Simulation summary

crystal & symmetry & functional & result \\
\hline
LaGa & Pm-3m & AM05 & unit-cell volume 51.20 Å³; number of atoms in the cell 2; volume per atom 25.60 Å³ \\
Ge$_{2}$Sc & Cmcm & LDA & unit-cell volume 206.9 Å³; number of formula units Z 4; volume per atom 17.24 Å³ \\
CuIn$_{3}$Lu$_{4}$ & P4/mmm & PBEsol & unit-cell volume (Z = 1) 181.0 Å³ \\
Bi$_{3}$Ca$_{7}$O$_{2}$ & I4/mmm & MACE-MPA-0 (machine-learned potential) & unit-cell volume (24 atoms) 628.6 Å³ \\